First-principles data

DFT-r2SCAN predicts that AgAl2Au2La (#164) has a hull distance of 68 meV per atom, an atomisation energy per atom of 4.10 eV/atom, a density of states at the Fermi level of 0.46 per eV per atom, a band-structure Sommerfeld coefficient γ_band of 6.54 mJ/(mol K²), a density of 9.36 g/cm3 and a formation enthalpy with spin-orbit coupling of -0.647 eV/atom.